We ran r2SCAN+rVV10 on MnFeSe4 [P2/m] and found that its bulk modulus is 39 GPa.

We ran r2SCAN meta-GGA on Ge2 La2 Ni1 Pd1 [P$\bar{6}$m2] and found that its states at the Fermi level per eV per atom of its element (La 5d) is 0.69, its states at the Fermi level per eV per atom of its element (La 4f) is 0.12, its states at the Fermi level per eV per atom of its element (Ni 3d) is 1.34, its states at the Fermi level per eV per atom of its element (Pd 4d) is 0.48, its states at the Fermi level per eV per atom of its element (Ge 4s) is 0.024 and its states at the Fermi level per eV per atom of its element (Ge 4p) is 1.25.

We ran r2SCAN+U on F9 Ni2 Rb3 Zn1 [P$\bar{3}$m1] and found that its electrons per atom (filled shells, F 2p) is 5.8 and its band centre from the valence band top (filled shells, F 2p) is -2.11 eV.

We ran GGA-PBEsol on RhNiCuSn [F-43m] and found that its energy of formation is -0.23 eV per atom.

When the (100) surface plane of O4 Sn1 Sr2 [P4$_{2}$/ncm] (top layer half a plane of O, then O) is calculated with r2SCAN meta-GGA, the filled surface states above valence top is 0.31 eV, the empty surface states below conduction bottom is 0.46 eV and the tensile surface stress averaged over directions is 0.9 N/m.

We ran r2SCAN+rVV10 on Ga7 Se10 [R32] and found that its electrons per atom (filled shells, Ga 4s) is 1.0, its band centre from the valence band top (filled shells, Ga 4s) is -7.08 eV, its electrons per atom (filled shells, Ga 4p) is 1.7, its electrons per atom (filled shells, Se 4p) is 4.4 and its band centre from the valence band top (filled shells, Se 4p) is -2.70 eV.

When Cs1 Ge1 Pu1 Se4 [P$\bar{1}$] is calculated with r2SCAN+rVV10, the field gradient Vzz (Cs) is 5.46 ×10²¹ V/m², the field gradient's asymmetry (Cs) is 0.13, the quadrupole coupling size (Cs) is 0.453 MHz, the highest NQR line (Cs) is 0.097 MHz, the field gradient Vzz (Ge) is -2.27 ×10²¹ V/m² and the field gradient's asymmetry (Ge) is 0.47.

We ran r2SCAN meta-GGA on C$_{18}$H$_{26}$N$_{2}$O$_{10}$P$_{2}$ [P$\bar{1}$] and found that its r2SCAN gap without the coupling is 3.46 eV.

We ran DFT-LDA on As1 Ga2 In2 Sb3 [Pmm2] and found that its energy of formation is -0.13 eV per atom.

When Cl6 Nd1 Pr1 [P$\bar{6}$] is calculated with r2SCAN+rVV10, the volume is 25.4 Å³ per atom.

When Co7 Ge3 Si1 [P$\bar{6}$m2] is calculated with r2SCAN meta-GGA (remark: doubtful), the volume is 11.9 Å³ per atom.

We ran r2SCAN meta-GGA on Ga2 Sn1 Zn2 [I4/mmm] and found that its energy of formation is 0.12 eV per atom.

We ran r2SCAN+rVV10 on Al1 C1 Cl4 Cu1 O1 [P$\bar{1}$] and found that its bulk over shear modulus is 2.58, its longitudinal sound speed is 2.79 km/s, its transverse sound speed is 1.41 km/s, its mean sound speed is 1.58 km/s, its Debye temperature is 166 K and its minimum lattice thermal conductivity is 0.39 W/(m K).

We ran r2SCAN meta-GGA on Ce3 Na4 Nd1 S8 [R$\bar{3}$m] and found that its net moment without the 4f moments of Nd is 1 μB per formula unit and its magnetisation without the 4f moments of Nd is 0.029 T.

We ran r2SCAN meta-GGA on trigonal BaSi2 [P-3m1] (+0.75% biaxial strain in the (10-10) plane) and found that its lowest optical phonon at the zone centre (negative if imaginary) is 135.2 cm⁻¹.

We ran LAK on Ag1 K2 S4 V1 [Fddd] (r2SCAN+rVV10 optimized structure) and found that its calculated least direct gap is 1.73 eV.

When a self-trapped electron in Mg6 O8 Sn1 [Fm$\bar{3}$m] is calculated with r2SCAN meta-GGA (remark: The perfect crystal gains by a distortion that a defect or a carrier set off in another calculation, so it is probably unstable at 0 K, and these numbers are for the undistorted form; no self-trapped carrier was found), the trapping energy is 0.00 eV.

We ran r2SCAN shifted to the HSE06 gap on C2 Lu1 O6 Tl1 [C2/c] and found that its refractive index at 589 nm (at 27° from c) is 1.72, its refractive index at 589 nm (along b) is 1.85 and its refractive index at 589 nm (at 46° from a) is 1.87.

When B1 H2 N1 O1 [Pna2$_{1}$] is calculated with r2SCAN meta-GGA, the bulk modulus is 83 GPa.

We ran HSE06 hybrid DFT on HfSnO4 [Cmmm] and found that its calculated band gap is 4.17 eV.

We ran r2SCAN meta-GGA on Fe2 Ni1 Pd1 [P4/mmm] and found that its site moments (Fe) is 3.11 μB, its site moments (Ni) is 0.81 μB and its site moments (Pd) is 0.34 μB.

We ran HSE06+BSE on La1 O6 Sc3 [R$\bar{3}$] (remark: doubtful) and found that its binding energy of the lowest direct exciton is 0.771 eV, its energy of the lowest bright exciton is 4.972 eV and its refractive index at 589 nm with excitons is 2.115.

We ran r2SCAN meta-GGA on the (100) surface of Sr2NiPt3Al4 [P-4m2] (ending in SrPt2Al2 over SrNiPtAl2 and, on the other side, ending in SrNiPtAl2 over SrPt2Al2) and found that its mean surface energy is 1.13 J/m² and its mean tensile surface stress averaged over directions is 1.0 N/m.

When BaSn2P2 [P42mc] is calculated with r2SCAN meta-GGA, the shear modulus is 17 GPa and the Young's modulus is 45 GPa.

We ran MACE-MPA-0 (machine-learned potential) on Al1 Cu1 Ir1 Pd1 [F$\bar{4}$3m] (-1% uniaxial deformation along [110]) and found that its lowest optical phonon at the zone centre (negative if imaginary) is 138.4 cm⁻¹.

We ran r2SCAN+rVV10 on amorphous Si$_{0.53}$Y$_{0.24}$Zr$_{0.23}$O$_{x}$N$_{y}$ (N/(N+O) = 0.3) (remark: a learned potential made the glass) and found that its harmonic heat capacity (100 K) is 0.196 J/(g K), its harmonic heat capacity (150 K) is 0.308 J/(g K), its harmonic heat capacity (200 K) is 0.399 J/(g K), its harmonic heat capacity (250 K) is 0.472 J/(g K), its harmonic heat capacity (300 K) is 0.530 J/(g K) and its harmonic heat capacity (400 K) is 0.612 J/(g K).

We ran r2SCAN meta-GGA on ZrCu2Ga2 [I4/mmm] and found that its width of hyperbolic range is 0.00 eV and its mean interband ε2 from 800 to 2500 nm is 25.

We ran r2SCAN meta-GGA on the (100) surface of FeRh2S4 [Fd-3m] (ending in 2 S over 2 Rh) and found that its work function is 5.43 eV.

We ran HSE06+SOC on holes in Ba1 S4 Sc2 [Pnma] and found that its highest power factor over relaxation time (300 K) is 5.3 ×10¹⁰ W/(m K² s), its highest power factor over relaxation time (600 K) is 16 ×10¹⁰ W/(m K² s) and its highest power factor over relaxation time (900 K) is 27 ×10¹⁰ W/(m K² s).

When I3 Li1 Pu1 [P2$_{1}$/m] is calculated with r2SCAN+rVV10, the effective density of valence states at 300 K is 8.3e+19 per cm³, the distance to the next valence band of its spin is 0.03 eV and the distance to the valence top of the other spin is 2.81 eV.

When Al1 Ba1 F6 Rb1 [P$\bar{3}$1c] is calculated with r2SCAN meta-GGA, the calculated least direct gap is 6.96 eV.

We ran r2SCAN meta-GGA on Ca1 H1 O4 P1 [P1] and found that its energy above hull is 0.0 meV/atom, its cohesive energy is 5.33 eV/atom and its density is 2.92 g/cm³. Experimentally, Ca1 H1 O4 P1 (monetite, P-1) has a density of 2.929 g/cm³ (synthetic).